Computed values

the molybdenum cobalt silicide MoCo3Si4 in R3, #146 was studied in GFN1-xTB (tight binding), where its lowest zone-center optical phonon frequency (negative if imaginary) equals 82.27 cm-1. the Mg-Ru-Zn compound MgRu2Zn in P4mm, #99 was studied in r2SCAN meta-GGA, where its ρλ product along the least favorable axis equals 101 ×10⁻¹⁶ Ω m². Within r2SCAN + SOC, electron carriers in Cu3NbS3Se in R3m, #160 is found to have a S at carrier concentration 1e+18 cm⁻³ and T = 600 K of -706 uV/K, a S at carrier concentration 1e+19 cm⁻³ and T = 600 K of -507 uV/K, a S at carrier concentration 1e+20 cm⁻³ and T = 600 K of -311 uV/K and a S at carrier concentration 1e+21 cm⁻³ and T = 600 K of -128 uV/K. Within r2SCAN meta-GGA, Al2CaO8Si2 in P-3c1, #165 (for T = 600 K) is found to have a median mean free path (MFP) of heat-conducting phonons of 11 nm, a median group velocity of heat-carrying phonons of 3.5 km s⁻¹ and a median lifetime of the phonons responsible for heat conduction of 3.4 ps. Within r2SCAN+rVV10, P-3m1 BaMg2Sb2(0001) on C2/c SnNb2O6(100) is found to have an interfacial work of separation of 0.64 J/m2, a shortest interatomic distance across the interface of 1.94 angstrom and an interfacial dipole of 0.30 eV. Valence-band holes in calcium indium vanadium oxide Ca2InVO6 in P21/c, #14 was studied in r2SCAN + SOC, where its largest ratio of power factor to scattering time at room temperature equals 19 ×10¹⁰ W/(m K² s), its largest ratio of power factor to scattering time at 600 K equals 20 ×10¹⁰ W/(m K² s) and its largest ratio of power factor to scattering time at 900 K equals 20 ×10¹⁰ W/(m K² s). Within r2SCANh, TaBe8Sn7As16 in I-4 is found to have a site magnetic moment (max.) of 0.48 μ_B and a saturation magnetic polarisation Js of 0.02 T. Bi(Hf) (site 3 of 3) in hafnium titanium nitride Hf5TiN6 in P-6m2, #187 (1-in-20 replacement) was studied in r2SCAN meta-GGA (remark: doubtful), where its substitution energy E_sub equals 7.40 eV. SnV3S5Te3 in P3m1 was studied in r2SCAN+D3(BJ), where its magnetization M equals 0.26 μB/atom. The (110) surface of PdSi3P4 in I-42m (ending in PdSiP2 over Si2P2, from the bulk band edges) was studied in HSE06 hybrid DFT, where its surface electron affinity (EA) equals 4.98 eV. B4CaMo3O12 in C2, #5 was studied in r2SCAN+U, where its Pugh's ratio B/G equals 3.01, its longitudinal speed of sound equals 7.49 km s⁻¹, its transverse speed of sound equals 3.59 km s⁻¹, its mean acoustic wave velocity equals 4.04 km s⁻¹, its Debye temperature θD equals 542 K and its κ_min equals 1.7 W/m-K. Ni5RuPt4 in P4/mmm was studied in r2SCAN meta-GGA (remark: metallic, and in good metals electrons carry most of the heat), where its Pugh's ratio B/G equals 2.27, its longitudinal speed of sound equals 5.06 km s⁻¹, its transverse speed of sound equals 2.67 km s⁻¹, its mean acoustic wave velocity equals 2.98 km s⁻¹, its Debye temperature θD equals 379 K and its κ_min equals 1.1 W/m-K. Within r2SCAN+rVV10, KLiAg2Cl6 in P1 is found to have a potassium 3p occupation number per atom of 6.0, a barycentre of the filled part of the K 3p band referenced to the Fermi energy of -12.26 eV, a silver 4d occupation number per atom of 9.5, a barycentre of the filled part of the Ag 4d band referenced to the Fermi energy of -3.60 eV, a chlorine 3p occupation number per atom of 5.6 and a barycentre of the filled part of the Cl 3p band referenced to the Fermi energy of -2.48 eV. Within HSE06 + SOC, the barium tin telluride BaSn3Te4 in Cmmm, #65 is found to have an intrinsic Saa(300 K) of -173 uV/K, an intrinsic Saa(600 K) of -57 uV/K, an intrinsic Saa(900 K) of -94 uV/K, an undoped b-axis Seebeck coefficient at room temperature of 24 uV/K, an undoped b-axis Seebeck coefficient at 600 K of -52 uV/K and an undoped b-axis Seebeck coefficient at 900 K of -138 uV/K. Within r2SCAN meta-GGA, the 99Ru Mössbauer spectrum of ZrNiRuIn in F-43m is found to have a Ru isomer shift relative to Ru metal of -0.31 mm/s and a quadrupole coupling eQV_zz at the Ru site of 0.00 mm/s. AsNb3Sb3Ta in Pmm2, #25 was studied in PET-OMat-S (machine-learned potential) (remark: without LO-TO splitting), where its maximum zone-center phonon frequency (no LO-TO splitting) equals 244 cm-1. Within GGA-PBEsol, a (100) slab of La-Au-Ga-Al compound LaAuGaAl2 (t_film ≈ 9 Å, surface ∥ parent {100}_tet) is found to have a density of states N(E) averaged over approximately EF ± 0.2 eV of 0.611 states/eV per atom. A (1 1 0)-oriented surface of Ti-Mo-Sn compound TiMoSn in I4/mmm, #139 (film 4.4 angstroms in thickness) was studied in r2SCAN meta-GGA, where its work function equals 4.16 eV. B2Ba2O6Zn in R-3m, #166 was studied in r2SCAN shifted to the HSE06 gap, where its direct absorption onset at α = 1 μm⁻¹ equals 6.32 eV, its computed absorption onset relative to the band gap equals 0.66 eV, its direct absorption onset at α = 10 μm⁻¹ equals 7.49 eV, its direct optical absorption coefficient α at λ = 589 nm equals 0.00 per μm and its maximum theoretical PV efficiency for a 0.5-micrometer-thick absorber (direct absorption only) equals 0.0 %. Within r2SCAN meta-GGA, RbK2TcO4 in I-42m is found to have an energy separation ΔE to the next valence band of 2.46 eV. Within r2SCAN+rVV10, LuPS4 in P-1, #2 is found to have a DOS effective mass m*_DOS (holes) of 2.4 m0, an effective valence band density of states (300 K) of 9.5e+19 per cm³ and an energy separation ΔE to the next valence band of 0.07 eV. Within r2SCAN meta-GGA, the niobium aluminum carbide Nb4Al2C in Fd-3m, #227 is found to have a reflectance (λ = 450 nm) of 52 %, a reflectance (λ = 550 nm) of 54 %, a reflectance (λ = 633 nm) of 57 % and a reflectance (λ = 650 nm) of 57 %. the mercury cadmium oxide HgCdO2 in C2/m, #12 was studied in r2SCAN+rVV10, where its elastic shear modulus equals 23 GPa and its Young's modulus E equals 62 GPa. the indium gallium aluminum phosphide InGa2AlP4 in R3m, #160 (fixed InGa2AlAs4 cell) was studied in AM05, where its computed band-gap energy equals 0.52 eV. Within HISS, NiPd4In in Cmmm (at 6 GPa) (remark: doubtful: it relaxed to a cell whose proportions differ from the given one's by over 8%) is found to have an average volume per atom of 14.7 A^3/atom. A (1 0 1)-oriented surface of calcium cobalt arsenide CaCo2As2 in I4/mmm, #139 (film 11.0 angstroms in thickness) was studied in GGA-PBEsol, where its work function equals 4.60 eV. Within PBE0, N(O)-H(i) in HfO4Si in I41/amd, #141 (remark: N_O–H_i(+6) may not be converged; the host may rearrange around N_O–H_i(+6); N_O(+5) may not be converged; the host may rearrange around N_O(+5)) is found to have an E_bind (energy cost of separating the pair) for N(O)^5+ + H(i)^1+ → (N(O)–H(i))^6+ of -1.07 eV. La2FeGaO6 in P21/c was studied in HSE06 hybrid DFT, where its computed Eg (direct) equals 3.44 eV. Within HISS, TiCr2AlC2 in P63/mmc (-2% uniaxial strain along [0001]) is found to have a density of states N(E) averaged over approximately EF ± 0.4 eV of 0.189 states/eV per atom, a degree of spin polarisation around EF of -10.34 % and a maximum local spin moment of 2.291 μ_B. Within r2SCAN+rVV10, C22H18Cu4I4N4S2 in P-1, #2 is found to have an elastic stiffness constant C45 of 3.9 GPa, an elastic stiffness constant C46 of 2.1 GPa and an elastic stiffness constant C56 of 2.6 GPa. Within r2SCAN+U, F5OV2 in C2, #5 is found to have a μ_O of -0.18 μ_B. C9H5F3MoO3 in P1, #1 (2 GPa) was studied in DFT-LDA (remark: doubtful), where its directional harmonic mean hole mass ⟨1/mh*⟩⁻¹ equals 7.414 m0.